Simulation summary

1. VWCr (space group I4mm): r2SCAN meta-GGA cell volume V 80.64 Å³, number of atoms in the cell 6, volume per atom 13.44 Å³
2. Ca2Sc2O5 (space group P4/mmm): HSE06 hybrid DFT cell volume V 122.5 Å³, number of atoms in the cell 9
3. Cs3Mg2F7 (space group I4/mmm): r2SCAN meta-GGA cell volume 404.9 Å³, number of atoms in the cell 24, volume per atom 16.87 Å³
4. Rh2GaB2 (space group I4/mmm): r2SCAN meta-GGA conventional cell volume (10 atoms) 110.7 Å³
5. Na2AgAuTe2 (space group P-6m2): GGA-PBEsol conventional cell volume 155.3 Å³, number of formula units Z 1
6. Cs3AgF6 (space group I4/mmm): r2SCAN meta-GGA unit cell volume (20 atoms) 440.2 Å³, volume per atom 22.01 Å³
7. Ba7Fe(BO3)6 (space group R-3): r2SCAN+U unit cell volume (hexagonal axes) 1419 Å³, number of formula units Z 3
8. Pt2Ru2GeSi (space group R3m): r2SCAN+rVV10 volume of the unit cell (hexagonal axes) 551.0 Å³, number of formula units Z 6
9. Pt7CdSi2 (space group I4/mmm): r2SCAN meta-GGA unit cell volume (Z = 2) 314.2 Å³
10. CsSnCl3 (space group R3m): r2SCAN meta-GGA unit cell volume (hexagonal axes) 533.9 Å³, number of atoms in the cell 15
11. NbSb (space group P2_13): HISS unit cell volume (Z = 4) 156.3 Å³
12. NaO (space group C2/m): GGA-PBEsol cell volume (8 atoms) 109.4 Å³, volume per atom 13.67 Å³
13. 1T-HfSe2 (space group P-3m1): r2SCAN+D3(BJ) cell volume V (3 atoms) 75.27 Å³
14. RbBiCl3F (space group Cm): AM05 volume of the unit cell 370.9 Å³, number of atoms in the cell 12
15. ordered In0.4Ga0.6P0.4Sb0.6 (space group R3m): PET-MAD-S 1.6 (machine-learned potential) unit cell volume (hexagonal axes) 827.9 Å³, number of atoms in the cell 30
16. ZrSn3S4Se4 (space group P3m1): rVV10 unit-cell volume 305.4 Å³, number of atoms in the cell 12